Simulation summary

NiCs$_2$O$_2$ (#139) by DFT (LDA) -> unit-cell volume (10 atoms) 241.0 Å³
CuSi$_2$O$_5$ (#36) by r2SCAN+rVV10 -> unit-cell volume 413.4 Å³, number of formula units Z 4
TaCu$_2$O$_3$ (#162) by DFT-r2SCAN -> unit-cell volume 160.4 Å³, number of atoms in the cell 12
Cr2Ru5Ir (I4/mmm) by DFT-PBEsol (remark: not the ground state; doubtful) -> unit-cell volume (Z = 2) 208.0 Å³
AlAg$_2$Ca$_2$ (#71) by DFT-HSE06 -> unit-cell volume 246.0 Å³, number of atoms in the cell 10
TiMn2N (I4/mmm) by DFT-r2SCAN -> unit-cell volume 285.4 Å³, number of atoms in the cell 24
rock-salt ThN by DFT (LDA) -> unit-cell volume 132.6 Å³, number of formula units Z 4
akermanite MgCa$_2$Si$_2$O$_7$ by DFT-PBE -> unit-cell volume 315.1 Å³, number of formula units Z 2